DFT results

When HfO6Sr2Ti (P4/mmm, tetragonal) is calculated with MS2, the unit cell volume is 129.0 Å³ and the number of formula units Z is 1. When HfSiC2 (P3m1) is calculated with DFT (r2SCAN), the unit cell volume is 104.7 Å³ and the number of atoms in the cell is 8.